Ba4In6O13 (Iba2, #45) by r²SCAN, harmonic, at constant volume -> lattice specific heat at 298 K in the harmonic approximation (r2SCAN) 485 J/(mol K)
CaZr5O11 (Cmcm, #63) by r²SCAN, harmonic, at constant volume -> lattice specific heat at 298 K in the harmonic approximation (r2SCAN) 330 J/(mol K)
sodium hexafluorohafnate(IV) (Na2HfF6) (P-62m, #189) by r²SCAN, harmonic, at constant volume -> lattice specific heat at 298 K in the harmonic approximation (r2SCAN) 190.8 J/(mol K)
Li2SrSiTe4 (I-42m, #121) by r²SCAN+rVV10, harmonic, at constant volume -> lattice specific heat at 298 K in the harmonic approximation (r2SCAN) 184.8 J/(mol K)
InSbSeS2 (R3m, #160) by r²SCAN+rVV10, harmonic, at constant volume -> lattice specific heat at 298 K in the harmonic approximation (r2SCAN) 118.0 J/(mol K)
OsAsSe (P21/c) by r²SCAN, harmonic, at constant volume -> lattice specific heat at 298 K in the harmonic approximation (r2SCAN) 68.7 J/(mol K)
LaNiGe3 (Cmmm, #65) by r²SCAN, harmonic, at constant volume -> lattice specific heat at 298 K in the harmonic approximation (r2SCAN) 118.5 J/(mol K)
Gd3Pd4Zn4 (Immm, #71) by r²SCAN, harmonic, at constant volume -> lattice specific heat at 298 K in the harmonic approximation (r2SCAN) 266 J/(mol K)
Ca2AlSbO6 (P21/c, #14) by r²SCAN, harmonic, at constant volume -> lattice specific heat at 298 K in the harmonic approximation (r2SCAN) 187 J/(mol K)
delafossite CuCoO2 (R-3m), element: Cu by r²SCAN, harmonic, at constant volume -> lattice specific heat at 298 K in the harmonic approximation (r2SCAN) 70.8 J/(mol K)
K2Au7Cd12 (P-6) by r²SCAN, harmonic, at constant volume -> lattice specific heat at 298 K in the harmonic approximation (r2SCAN) 514 J/(mol K)
BaCd (Pm-3m, #221) by r²SCAN, harmonic, at constant volume -> lattice specific heat at 298 K in the harmonic approximation (r2SCAN) 49.6 J/(mol K)